First-principles data

RbCaSbBr6 (space group P-31m, No. 162)
functional: DFT-PBEsol
volume of the unit cell (18 atoms): 668.4 Å³
volume per atom: 37.13 Å³

LiPdH2F8 (space group P-1, No. 2)
functional: r2SCAN+rVV10
unit cell volume: 127.4 Å³
number of formula units Z: 1

Hf3NbC2N2 (space group P4mm, No. 99)
functional: DFT-PBEsol
volume of the conventional unit cell (8 atoms): 92.69 Å³

Zr2VCN2 (space group P-3m1, No. 164)
functional: DFT-r2SCAN
remark: doubtful
volume of the unit cell (Z = 1): 67.31 Å³

Ba2SrTi3O9 (space group Cmmm, No. 65)
functional: DFT-PBEsol
unit cell volume (30 atoms): 369.9 Å³

WS2 (tungsten(IV) sulfide) (space group P6_3/mmc, No. 194)
functional: DFT (LDA)
unit cell volume: 102.9 Å³
number of atoms in the cell: 6
volume per atom: 17.15 Å³

Bi2WO6 (bismuth tungsten oxide) (space group C2/m, No. 12)
functional: HSE06+D3
unit cell volume (Z = 4): 482.4 Å³

CaAl12O19 (space group P63/mmc)
functional: DFT-HSE06
cell volume V: 583.0 Å³
number of atoms in the cell: 64